DFT results

crystal & symmetry & case & functional & remark & result \\
\hline
RhAlF6 & R-3, #148 & p-type conduction & r2SCAN + spin-orbit coupling & The holes are so heavy that they may hop rather than move in bands, which the calculation assumes & maximum power factor divided by relaxation time at 300 K 7.0 ×10¹⁰ W/(m K² s); maximum power factor divided by relaxation time at 600 K 4.8 ×10¹⁰ W/(m K² s); maximum power factor divided by relaxation time at 900 K 4.0 ×10¹⁰ W/(m K² s) \\
PbAgTb & P63mc, #186 & dilute solid solution of aluminum & r²SCAN & it replaces Pb; with a chemical potential of -0.69 eV for the replaced atom & dissolution energy from the elemental solute -0.61 eV \\
TbSm2Tl3S6 & C2/m, #12 & - & r2SCAN+rVV10 & - & electron DOS mass mde 3.6 m₀; conduction-band effective DOS at 300 K 1.7e+20 per cm³; ΔE to next CB 0.08 eV; hole effective mass 0.36 m₀; density of states effective mass of holes 0.38 m₀; effective density of states at the valence band edge at 300 K 6e+18 per cm³ \\
Sm3CeRb3Se8 & R-3m, #166 & - & r2SCAN+rVV10 & 4f levels left out & E_hull 29 meV per atom; volumetric mass density 4.93 g/cc \\
Lu2V2O7 & P-1 & - & r2SCAN+U & - & incompressibility 122 GPa \\
C4H8ClLiO2 & P212121, #19 & - & r2SCAN+rVV10 & - & E_hull 194 meV per atom; cohesive energy of the solid 4.20 eV/atom; volumetric mass density 1.44 g/cc \\
VGaRbF6 & P312, #149 & - & r2SCAN+U & - & electron DOS mass mde 0.61 m₀; conduction-band effective DOS at 300 K 1.2e+19 per cm³; energy of the next same-spin conduction band above the lowest conduction band 1.39 eV; density of states effective mass of holes 39 m₀; effective density of states at the valence band edge at 300 K 6.1e+21 per cm³; ΔE to next VB (same spin) 0.00 eV \\
PbFe3C4O12 & C2, #5 & - & HSE & - & maximum absolute local magnetic moment on Fe (atomic-sphere integration) 3.50 μB \\
In2ZnPt2PdZr3 & Amm2, #38 & - & r²SCAN & - & average net Bader charge per Zr atom 1.70 e; average net Bader charge per Pd atom -1.18 e; average net Bader charge per Pt atom -1.95 e; average net Bader charge per Zn atom -0.06 e; average net Bader charge per In atom 0.02 e \\
Cs4BeSb2 & R-3m & - & PET-OMat-S (machine-learned potential) & - & elastic tensor component C44 3.15 GPa; νH 0.309; longitudinal acoustic velocity (polycrystalline average) 2.111 km s⁻¹; shear sound speed (polycrystalline) 1.110 km s⁻¹; Debye temperature derived from elastic moduli 99.06 K \\
Rb6OPo2 & P-3m1, #164 & - & HSE & - & theoretical smallest direct gap 1.976 eV \\
Sr2PdTeO6 & C2/m & - & HSE & - & theoretical direct gap Eg^dir 3.22 eV; theoretical band gap with SOC 3.23 eV; theoretical minimum direct band gap with spin-orbit coupling 3.23 eV \\